First-principles data

Formula  Space group  System  Method  Remark  Result
LaIrSiP  #129  -  r2SCAN meta-GGA  -  volume 20 Å³/atom
glassy Ga17Ge45Se26Te12  -  -  r2SCAN+rVV10  a learned potential made the glass; this method failed its lab check; its conductivities tend to be low  Allen-Feldman thermal conductivity (600 K) 0.235 W/(m K)
Mg2AsN3  Cmc21  Si on As's site, in equilibrium with the phases into which the crystal would decompose  r2SCAN with HSE06 band edges  further charges may be stable  formation energy with Fermi level in mid gap 0.48 eV
A-type thulium monosilicate  -  -  r2SCAN meta-GGA  -  rms displacement at 298 K (Tm, a) 0.067 Å; rms displacement at 298 K (Tm, b) 0.061 Å; rms displacement at 298 K (Tm, c) 0.067 Å; rms displacement at 298 K (Si, a) 0.062 Å; rms displacement at 298 K (Si, b) 0.057 Å; rms displacement at 298 K (Si, c) 0.063 Å